First-principles data

r2SCAN+U run on CrVWO6 [P-31c] finished: formation energy = -2.30 eV/atom
r2SCAN run on Pd2PtCu3 [Cmmm] finished: plasma energy = 6.09 eV, root-mean-square Fermi velocity = 6.05 ×10⁵ m/s, ρλ = 9.04 ×10⁻¹⁶ Ω m², smallest intraband plasma frequency = 5.79 eV, max. plasma freq. = 6.26 eV, resistivity–mean free path product along the best axis = 8.08 ×10⁻¹⁶ Ω m²